Simulation summary

Zr$_2$Ni$_7$ [C2/m] by EAM (force field) → unit-cell volume 223.9 Å³, number of atoms in the cell 18
LiPbSi [P63/mmc] by r²SCAN → unit-cell volume (6 atoms) 127.0 Å³, volume per atom 21.17 Å³
Sr$_2$Pr$_2$As$_3$Br [R$\bar{3}$m] by r²SCAN+rVV10 → unit-cell volume (hexagonal axes, Z = 3) 719.8 Å³
Sr$_2$Cu$_2$CoAlO$_7$ [Ima2] by r²SCAN+U → unit-cell volume 638.6 Å³, number of atoms in the cell 52
tantalum monoxide (TaO) [Pm$\bar{3}$m] by PBEsol → unit-cell volume 73.62 Å³, number of atoms in the cell 6
Cs$_2$TlMnF$_6$ [Fm$\bar{3}$m] by PBE → unit-cell volume (Z = 4) 811.1 Å³
ordered W$_{0.6}$Mo$_{0.4}$ [Fmmm] by PBEsol → unit-cell volume 311.7 Å³, number of atoms in the cell 20
CdHgSTe [R3m] by MACE-MPA-0 (machine-learned potential) → unit-cell volume (hexagonal axes) 382.6 Å³, number of formula units Z 3
CaH$_4$O$_2$Br$_2$ [C2/m] by vdW-DF-cx → unit-cell volume (18 atoms) 331.5 Å³, volume per atom 18.42 Å³
TiNiSi-type MnNiSi by MACE-MPA-0 (machine-learned potential) → unit-cell volume (Z = 4) 144.4 Å³, volume per atom 12.03 Å³
BaMoP$_2$O$_8$ [P$\bar{3}$m1] by PET-OMat-S (machine-learned potential) → unit-cell volume (Z = 1) 182.6 Å³
2H-gallium(II) sulfide by MACE-MPA-0+D3(BJ) (machine-learned potential) → unit-cell volume 176.7 Å³, number of formula units Z 4, volume per atom 22.09 Å³
Au$_2$NiIn [I4/mmm] by PBEsol → unit-cell volume 128.7 Å³, number of atoms in the cell 8
BeAg2SnSe4 [I-4, #82] by HSE06 → unit-cell volume 393.7 Å³, number of formula units Z 2
ScCuGa2 [Cmcm] by HSE12 → unit-cell volume (16 atoms) 257.9 Å³
SrCuBi [P6$_3$/mmc] by r²SCAN+rVV10 → unit-cell volume (Z = 2) 162.9 Å³